Simulation summary

Within r2SCAN meta-GGA, Ca4MgAu [F-43m] (remark: without LO-TO splitting) is found to have a top zone-centre optical mode of 211 cm⁻¹.
Within MACE-MPA-0 (machine-learned potential), BiAg2SbSe4 [P2/m] (remark: without LO-TO splitting) is found to have a top zone-centre optical mode of 161 cm⁻¹.
Within r2SCAN meta-GGA, Pd(BF4)F [P4/n] (remark: without LO-TO splitting) is found to have a top zone-centre optical mode of 1048 cm⁻¹.
BeZn4S4Te [R3m] was studied in PET-OMAD-S (machine-learned potential) (remark: without LO-TO splitting), where its top zone-centre optical mode equals 578 cm⁻¹.
Within DFT (PBEsol), PbCdSSe [R3m] (with the lattice vectors of MgPbSSe) (remark: without LO-TO splitting) is found to have a top zone-centre optical mode of 217 cm⁻¹.
Within HSE06 hybrid DFT, SnInAgO4 [I-4] (remark: without LO-TO splitting) is found to have a top zone-centre optical mode of 742 cm⁻¹.
Within r²SCAN+rVV10, Rb2PdI2Br4 [I4/mmm] (remark: without LO-TO splitting) is found to have a top zone-centre optical mode of 258 cm⁻¹.
YCu3(OH)6Cl3 [P-3m1] was studied in r2SCAN meta-GGA (remark: without LO-TO splitting), where its top zone-centre optical mode equals 3560 cm⁻¹.